Calculated properties

- CaLaAu10 (Pmmm): r²SCAN E above hull 39 meV/atom, E_coh 3.82 eV atom⁻¹, D(EF) 0.43 per eV per atom, unenhanced Sommerfeld coefficient γ 12.1 mJ/(mol K²), ρ_calc 14.26 g/cm3, formation energy per atom including spin-orbit coupling -0.480 eV atom⁻¹